1. Ir2Rh3Cr3 (Immm): r²SCAN with spin–orbit coupling magnetocrystalline anisotropy coefficient 10.0 MJ/m³, anisotropy energy E_ani 2.3 meV per magnetic atom, anisotropy field 120 T, magnetic hardness parameter 17.53, theoretical (BH)_max 8 kJ/m³, spin magnetization 0.20 T
2. Mn2ScB2 (I4/mmm): r²SCAN with spin–orbit coupling magnetocrystalline anisotropy coefficient 0.49 MJ/m³, anisotropy energy E_ani 0.084 meV per magnetic atom
3. Al5NiMnZr (I4mm): r²SCAN with spin–orbit coupling magnetocrystalline anisotropy coefficient -0.31 MJ/m³, anisotropy energy E_ani -0.23 meV per magnetic atom, spin magnetization 0.32 T
4. HfMn2F8 (C2/m): r²SCAN with spin–orbit coupling magnetocrystalline anisotropy coefficient 0.079 MJ/m³, anisotropy energy E_ani 0.035 meV per magnetic atom
5. rutile-type manganese difluoride: r²SCAN with spin–orbit coupling magnetocrystalline anisotropy coefficient 0.46 MJ/m³, anisotropy energy E_ani 0.11 meV per magnetic atom
6. Ni9Ga2Sb (P4/mmm): r²SCAN with spin–orbit coupling magnetocrystalline anisotropy coefficient -0.054 MJ/m³, anisotropy energy E_ani -0.0058 meV per magnetic atom
7. RhNi4Ti (P6/mmm): r²SCAN with spin–orbit coupling magnetocrystalline anisotropy coefficient 0.13 MJ/m³, anisotropy energy E_ani 0.014 meV per magnetic atom, spin magnetization 0.25 T
8. GaCo8Sc3 (R3m): r²SCAN with spin–orbit coupling magnetocrystalline anisotropy coefficient 0.35 MJ/m³, anisotropy energy E_ani 0.043 meV per magnetic atom, anisotropy field 1.1 T, magnetic hardness parameter 0.83, theoretical (BH)_max 126 kJ/m³, spin magnetization 0.79 T
9. MnLiKO2 (C2/m): r²SCAN with spin–orbit coupling magnetocrystalline anisotropy coefficient 0.091 MJ/m³, anisotropy energy E_ani 0.038 meV per magnetic atom
10. GaCo2Hf2 (P4/mbm): r²SCAN with spin–orbit coupling magnetocrystalline anisotropy coefficient 0.29 MJ/m³, anisotropy energy E_ani 0.072 meV per magnetic atom
11. CuCoMnGe2 (Pmma): r²SCAN with spin–orbit coupling magnetocrystalline anisotropy coefficient 0.54 MJ/m³, anisotropy energy E_ani 0.23 meV per magnetic atom
12. SnMnRb2S4 (I-4): r²SCAN with spin–orbit coupling magnetocrystalline anisotropy coefficient -0.055 MJ/m³, anisotropy energy E_ani -0.078 meV per magnetic atom
13. NbMn3B2 (P6/mmm): r²SCAN with spin–orbit coupling magnetocrystalline anisotropy coefficient 1.07 MJ/m³, anisotropy energy E_ani 0.14 meV per magnetic atom, anisotropy field 2.6 T, magnetic hardness parameter 1.12, theoretical (BH)_max 214 kJ/m³, spin magnetization 1.04 T
14. Ag2Pt5Mn (I4/mmm): r²SCAN with spin–orbit coupling magnetocrystalline anisotropy coefficient 5.01 MJ/m³, anisotropy energy E_ani 3.9 meV per magnetic atom, anisotropy field 25 T, magnetic hardness parameter 5.03, theoretical (BH)_max 50 kJ/m³, spin magnetization 0.50 T
15. SrMn2Cl6 (P-31m): r²SCAN with spin–orbit coupling magnetocrystalline anisotropy coefficient -0.16 MJ/m³, anisotropy energy E_ani -0.11 meV per magnetic atom
16. Rh4FeHfMg2 (P4/mmm): r²SCAN with spin–orbit coupling magnetocrystalline anisotropy coefficient -0.45 MJ/m³, anisotropy energy E_ani -0.33 meV per magnetic atom, spin magnetization 0.43 T